Simulation summary

ZrPtS4 (P2/m), +1% biaxial strain parallel to (100)
functional: r2SCAN+D3(BJ)
longest distance from Zr to its first shell of neighbours: 2.564 Å
strain normal to the (100) plane: -0.846 %